DFT results

Q: What does PET-OMAD-S (machine-learned potential) give for Mo2AsB (P-6m2, #187)?
A: The unit-cell volume (4 atoms) is 53.11 Å³ and the volume per atom is 13.28 Å³.

Q: What does DFT-r2SCAN give for FeRu3 (I4/mmm)?
A: The unit-cell volume (Z = 2) is 105.8 Å³.

Task: estimate the r2SCAN+rVV10 result for Cs6Po2BrCl (P4mm, #99).
Answer: unit-cell volume 513.2 Å³ and number of atoms in the cell 10

Task: estimate the DFT-HSE06 result for MgNbPt2 (P4/mmm).
Answer: unit-cell volume (Z = 1) 62.90 Å³ and volume per atom 15.72 Å³

Q: What does DFT-PBEsol give for YLu2Ni3In3 (Amm2)?
A: The unit-cell volume is 339.8 Å³, the number of formula units Z is 2 and the volume per atom is 18.88 Å³.

Q: What does OFR2 give for Ir2SnB2 (I4/mmm, #139)?
A: The unit-cell volume (Z = 2) is 128.8 Å³ and the volume per atom is 12.88 Å³.

Task: estimate the SCAN result for face-centered tetragonal indium.
Answer: unit-cell volume 52.31 Å³ and number of atoms in the cell 2

Task: estimate the RPBE+D3 result for antifluorite Be2Si.
Answer: unit-cell volume (Z = 4) 144.6 Å³ and volume per atom 12.05 Å³

Q: What does vdW-DF2 give for rutile niobium dioxide?
A: The unit-cell volume is 75.72 Å³ and the number of atoms in the cell is 6.

Q: What does r2SCAN+rVV10 give for KGaSnTe3 (Cmcm, #63)?
A: The unit-cell volume (Z = 4) is 801.8 Å³.

Task: estimate the DFT-r2SCAN result for Fe5Al3 (Im-3m, #229).
Answer: unit-cell volume (16 atoms) 199.7 Å³

Q: What does optB86b-vdW give for Zr2Ag (I4/mmm, #139)?
A: The unit-cell volume is 125.6 Å³ and the number of atoms in the cell is 6.

Q: What does r2SCAN+D4 give for C10Cl8 (P21/c)?
A: The unit-cell volume is 654.2 Å³ and the number of formula units Z is 2.

Q: What does DFT-PBEsol give for CsIn4I5 (R-3m, #166)?
A: The unit-cell volume (hexagonal axes, Z = 3) is 1269 Å³ and the volume per atom is 42.32 Å³.

Q: What does DFT-r2SCAN give for Ca2Rh3Ge (R-3m, #166)?
A: The unit-cell volume (hexagonal axes, Z = 3) is 316.3 Å³.

Q: What does MACE-MPA-0 (a learned potential that was trained on PBE), at its own relaxed structure and not DFT's give for Cr5B3 (I4/mcm, #140)?
A: The unit-cell volume (32 atoms) is 293.1 Å³.